First-principles data

Ba3Zn3N4 [P-62m] by DFT (r2SCAN) => unit cell volume (Z = 1) 227.5 Å³
NiPtS₂Cl₂ [#10] by r²SCAN+rVV10 => unit cell volume 119.5 Å³, number of atoms in the cell 6
Ba₂Pd₄InGa₃ [#115] by DFT (r2SCAN) => unit cell volume (10 atoms) 220.4 Å³
BaCrO₃ [#20] by r²SCAN+U => unit cell volume 1785 Å³, number of atoms in the cell 140
FeCr3O6 [R-3] by r²SCAN+U => unit cell volume (hexagonal axes) 589.8 Å³, number of formula units Z 6
NiCu₂Al [#139] by SCAN+rVV10 => unit cell volume 91.04 Å³, number of atoms in the cell 8
Ba₂TiZrO₆ [#38] by hybrid DFT (HSE06) => unit cell volume (20 atoms) 279.4 Å³, volume per atom 13.97 Å³
C26H30Co2N16O6 [P-1] by r²SCAN+rVV10 => unit cell volume 765.6 Å³, number of atoms in the cell 80
RbTlSc₂S₄ [#187] by DFT (r2SCAN) => unit cell volume (8 atoms) 190.5 Å³
Cd₄HgZnSe₆ [#156] by Stillinger-Weber (force field) => unit cell volume 322.0 Å³, number of formula units Z 1, volume per atom 26.83 Å³
Th3AsN3 [R3m] by DFT (r2SCAN) => unit cell volume (hexagonal axes, Z = 3) 411.2 Å³
Ca₂MnN₂ [#12] by DFT-LDA (remark: not the ground state) => unit cell volume (Z = 4) 287.9 Å³